Calculated properties

With r²SCAN, we obtain for Ti3Ru4Al [Pmmm] a unit cell volume (Z = 1) of 112.9 Å³.
With WC, we obtain for CaSnCl$_{6}$ [P312] a unit cell volume (Z = 1) of 207.3 Å³.
Calculations on CaNi$_{3}$Zn$_{2}$ [P6/mmm] with r²SCAN yield a unit cell volume (6 atoms) of 87.24 Å³ and a volume per atom of 14.54 Å³.
Calculations on scheelite-type SrMoO4 [I41/a] with PET-MAD-S 1.6 (machine-learned potential) yield a unit cell volume of 350.4 Å³ and a number of formula units Z of 4.
With r²SCAN+rVV10, we obtain for RbFeSe2 [C2/c] a unit cell volume of 464.3 Å³, a number of atoms in the cell of 16 and a volume per atom of 29.02 Å³.
Calculations on Pb2ZrSnO6 [P4/mmm] with MACE-MPA-0 (machine-learned potential) yield a unit cell volume (Z = 1) of 144.3 Å³.
Calculations on Ni$_{3}$PdAu$_{3}$In$_{2}$ [Cm] with r²SCAN yield a unit cell volume (18 atoms) of 276.8 Å³.
With HSE, we obtain for Mn$_{2}$CoNi [C2/m] a unit cell volume (Z = 4) of 160.9 Å³ and a volume per atom of 10.06 Å³.
With r²SCAN, we obtain for TiSn$_{2}$O$_{4}$ [P4$_{2}$/mbc] a unit cell volume (28 atoms) of 431.5 Å³ and a volume per atom of 15.41 Å³.
With OFR2, we obtain for ScGaN$_{2}$ [P2/m] a unit cell volume (12 atoms) of 124.9 Å³.
Calculations on KSrHfBiO$_{6}$ [F-43m] with MACE-MPA-0 (machine-learned potential) yield a unit cell volume of 583.9 Å³, a number of atoms in the cell of 40 and a volume per atom of 14.60 Å³.
With GGA-PBEsol, we obtain for GaAl$_{2}$Sb$_{3}$ [Imm2] a unit cell volume (12 atoms) of 349.2 Å³.
With r²SCAN+rVV10, we obtain for Hf$_{6}$NiBi$_{2}$ [P-62m] a unit cell volume (Z = 1) of 189.6 Å³ and a volume per atom of 21.06 Å³.
With r²SCAN+rVV10, we obtain for HfOS [P6$_{3}$mc] a unit cell volume of 93.42 Å³ and a number of atoms in the cell of 6.
With GGA-PBEsol, we obtain for HfZrTa$_{2}$O$_{8}$ [Pm] a unit cell volume of 130.8 Å³, a number of formula units Z of 1 and a volume per atom of 10.90 Å³.
Calculations on CeRh2B2C [I4/mmm] with r²SCAN yield a unit cell volume of 150.2 Å³ and a number of formula units Z of 2.
Calculations on Cs2ZnGeTe4 [I-42m] with HSE yield a unit cell volume of 613.4 Å³ and a number of formula units Z of 2.
Calculations on orthoferrite YbFeO$_{3}$ with r²SCAN+rVV10 yield a unit cell volume of 216.8 Å³, a number of atoms in the cell of 20 and a volume per atom of 10.84 Å³.
Calculations on LiBiCl$_{4}$ [C2/m] with MACE-MPA-0+D3(BJ) (machine-learned potential) yield a unit cell volume (12 atoms) of 306.1 Å³ and a volume per atom of 25.51 Å³.
With r²SCAN, we obtain for Zr4NiP [P4/mcc] a unit cell volume (Z = 2) of 222.6 Å³ and a volume per atom of 18.55 Å³.
Calculations on Ca$_{2}$HfNbSb$_{4}$ [P2/m] with r²SCAN yield a unit cell volume of 216.6 Å³, a number of atoms in the cell of 8 and a volume per atom of 27.07 Å³.
With r²SCAN, we obtain for Ni$_{5}$AuIn$_{9}$ [P31m] a unit cell volume (15 atoms) of 274.9 Å³.
With SevenNet-l3i5 (machine-learned potential), we obtain for Al$_{4}$ZrTiO$_{10}$ [Amm2] a unit cell volume of 352.7 Å³ and a number of formula units Z of 2.
With GGA-PBE, we obtain for V$_{7}$S$_{8}$ [P-3m1] a unit cell volume of 221.5 Å³ and a number of atoms in the cell of 15.
With r²SCAN+U, we obtain for NaCo2FeF8 [No. 65] a unit cell volume of 289.9 Å³ and a number of formula units Z of 2.
With r²SCAN, we obtain for Zn2CdTe3 [Cmc21] a unit cell volume (24 atoms) of 736.6 Å³.
Calculations on A15 V3Ga [Pm-3n] with r²SCAN yield a unit cell volume (Z = 2) of 107.8 Å³.
Calculations on Na$_{2}$HgHfF$_{8}$ [I-4] with r²SCAN yield a unit cell volume of 319.2 Å³ and a number of atoms in the cell of 24.
With LDA, we obtain for Sb$_{2}$S$_{5}$ [C2/c] a unit cell volume (Z = 4) of 632.0 Å³.
With r²SCAN, we obtain for InI [Cmcm] a unit cell volume (8 atoms) of 302.4 Å³.
Calculations on C12H8AgN2O4 [P21/c] with r²SCAN+rVV10 yield a unit cell volume (Z = 2) of 533.5 Å³.
Calculations on Ga$_{2}$Sc$_{4}$N$_{3}$P$_{3}$ [P3m1] with HSEsol yield a unit cell volume (12 atoms) of 210.4 Å³.